Computed values

| Formula | Space group | Theory | Highest vibration at Γ, without the longitudinal shift, in HSE06 [cm⁻¹] | Scattering efficiency of the strongest Raman line above 50 cm⁻¹ in HSE06 [10⁻⁹ per cm and steradian] | Scattering efficiency of all the Raman lines above 50 cm⁻¹, longitudinal ones aside, in HSE06 [10⁻⁹ per cm and steradian] | Share of the strongest Raman line in the spectrum's area, in HSE06 [%] |
|---|---|---|---|---|---|---|
| K₃TbF₆ | P2₁/c, #14 | HSE06 | 464 | 4.7 | 21.7 | 22 |